Computed values

YHf₂VO₈ (space group #121) by r2SCAN -> net magnetic moment 0.0 μB per atom
Li₄Ni₃Ti₃Sn₂O₁₆ (space group #1) by r2SCAN+U -> net magnetic moment 0.1 μB per atom
B1 magnesium sulfide by r2SCAN+rVV10 -> net magnetic moment 0.0 μB per atom
Sr₃Ca₂Sb₃ (space group #193) by r2SCAN+rVV10 -> net magnetic moment 0.1 μB per atom
Y₂BeSi₂ (space group #25) by r2SCAN -> net magnetic moment 0.0 μB per atom
Nb₂Ge (space group #140) by r2SCAN -> net magnetic moment 0.0 μB per atom
Co₇Ni (space group #225) by r2SCAN -> net magnetic moment 1.7 μB per atom
Cs₂FeCl₅ (space group #14) by r2SCAN+U+rVV10 -> net magnetic moment 0.0 μB per atom
IrSbS (space group #29) by r2SCAN+rVV10 -> net magnetic moment 0.0 μB per atom
Zn₂TiON₂ (space group #36) by r2SCAN -> net magnetic moment 0.0 μB per atom
CaGe₂VO₆ (space group #15) by r2SCAN+U -> net magnetic moment 0.0 μB per atom
CaCu₂Zn₃ (space group #191) by r2SCAN+rVV10 -> net magnetic moment 0.0 μB per atom
LaMnAl6 (space group P4/mmm), spins ferromagnetic by MS-B86bl -> net magnetic moment 0.4 μB per atom
Rb₄IrO₄ (space group #87) by r2SCAN -> net magnetic moment 0.0 μB per atom
La₂CoNi₃ (space group #166) by r2SCAN -> net magnetic moment 0.0 μB per atom
La₂NiPtO₆ (space group #14) by r2SCAN+U -> net magnetic moment 0.0 μB per atom
kesterite copper cadmium germanium selenide (space group #82) by r2SCAN -> net magnetic moment 0.0 μB per atom
BaLa₂Zn (space group #123) by r2SCAN -> net magnetic moment 0.0 μB per atom
Bi₂Mg₈Te₅ (space group #156) by r2SCAN+rVV10 -> net magnetic moment 0.0 μB per atom
TlU₂Se₆ (space group #71) by r2SCAN+rVV10 -> net magnetic moment 0.0 μB per atom
LaSiC₆ (space group #191) by r2SCAN+D4 -> net magnetic moment 0.0 μB per atom
Ag₃Fe₃Ga₂O₃F₁₂ (space group #155) by r2SCAN -> net magnetic moment 0.0 μB per atom
CoRh₄ZnGa₂ (space group #123) by r2SCAN -> net magnetic moment 0.4 μB per atom
TiFeSi (space group #189) by r2SCAN -> net magnetic moment 0.0 μB per atom
Ta₂RuAu (space group #123) by r2SCAN (remark: the magnetic order is undecided) -> net magnetic moment 0.1 μB per atom
Sr3SnO (space group P63/mmc) by HSE06 -> net magnetic moment 0.0 μB per atom
Sr₃PtO₆ (space group #148) by r2SCAN -> net magnetic moment 0.2 μB per atom
ScNi3 (space group Pm-3m) by r2SCAN -> net magnetic moment 0.2 μB per atom
UAgP₂ (space group #139) by r2SCAN -> net magnetic moment 0.5 μB per atom
BaSr3Cu8(BO3)8 (space group P222) by r2SCAN -> net magnetic moment 0.0 μB per atom
ScMg₆Zr (space group #123) by r2SCAN -> net magnetic moment 0.0 μB per atom
Fr₃Ce(PO₄)₂ (space group #164) by r2SCAN+U -> net magnetic moment 0.1 μB per atom